Calculated properties

Compound  Symmetry  Method  Result
rhombohedral AuSrBa₂  R3m  DFT-r2SCAN  cohesive energy 2.73 eV atom⁻¹; density 4.51 g/cc; DFT+SOC formation energy -0.400 eV atom⁻¹
Ba5As3  C2/m  r2SCAN+rVV10  cohesive energy 3.77 eV atom⁻¹; density 5.05 g/cc
cubic Rb₂SiH₆  Fm3̄m  AFQMC  cohesive energy 2.528 eV atom⁻¹
K2NpSbTe4  P2/m  r2SCAN+rVV10  cohesive energy 3.46 eV atom⁻¹; density 5.46 g/cc; DFT+SOC formation energy -0.980 eV atom⁻¹
TlIBr  I4/mmm  r2SCAN+rVV10  cohesive energy 2.39 eV atom⁻¹; density 5.96 g/cc; DFT+SOC formation energy -0.564 eV atom⁻¹
Cs2KNpF6  R-3m  DFT-r2SCAN  cohesive energy 4.58 eV atom⁻¹; density 4.78 g/cc; DFT+SOC formation energy -3.372 eV atom⁻¹
monoclinic B₅P₂AsSb₂  C2  AFQMC  cohesive energy 4.635 eV atom⁻¹
LiAgNp2O2Te2  P-4m2  DFT-r2SCAN  cohesive energy 4.99 eV atom⁻¹; density 8.67 g/cc; DFT+SOC formation energy -2.011 eV atom⁻¹
monoclinic AgCa₅  C2/m  DFT-r2SCAN  cohesive energy 2.28 eV atom⁻¹; density 2.30 g/cc
rhombohedral NpPa₃K₄Se₈  R3̄m  r2SCAN+rVV10  cohesive energy 4.79 eV atom⁻¹
K2Y2UTe6  C2/m  r2SCAN+rVV10  cohesive energy 4.32 eV atom⁻¹; density 5.04 g/cc
O1-NiO₂  -  r2SCAN+rVV10  cohesive energy 4.46 eV atom⁻¹; density 5.22 g/cc